{"compound": "Ta2NbV3AsP5", "space_group": "Cm", "method": "PBEsol", "cell volume [Å³]": 347.6, "number of formula units Z": 2}
{"compound": "EuHoFeGe2", "space_group": "C2/m", "method": "PBE+U", "volume of the conventional unit cell [Å³]": 437.4, "number of atoms in the cell": 20}
{"compound": "RuCuAl2", "space_group": "P4/mmm", "method": "r2SCAN", "cell volume (4 atoms) [Å³]": 52.48}
{"compound": "MnP-type NiSi", "method": "PBE", "unit cell volume (8 atoms) [Å³]": 98.06}
{"compound": "BaPbNb2O6", "space_group": "Fm-3m", "method": "PBEsol", "unit cell volume (Z = 4) [Å³]": 535.1}
{"compound": "MnAl2O4 spinel", "space_group": "Fd-3m", "method": "SevenNet-0 (machine-learned potential)", "unit cell volume [Å³]": 573.0, "number of atoms in the cell": 56}
{"compound": "In2Al2As3P", "space_group": "Amm2", "method": "r2SCAN", "volume of the conventional unit cell [Å³]": 397.2, "number of atoms in the cell": 16, "volume per atom [Å³]": 24.83}
{"compound": "PbFCl-type LaOCl", "method": "vdW-DF3-opt2", "conventional cell volume (6 atoms) [Å³]": 115.2}